Computed values

## RhBiSr3O6 in R-3c
r²SCAN results
nearest neighbours (Rh–O): 2.08 Å
nearest neighbours (Bi–O): 2.38 Å
nearest neighbours (Sr–O): 2.58 Å

## PdAu2Al6 in Immm
r²SCAN results
nearest neighbours (Pd–Al): 2.54 Å
nearest neighbours (Au–Al): 2.60 Å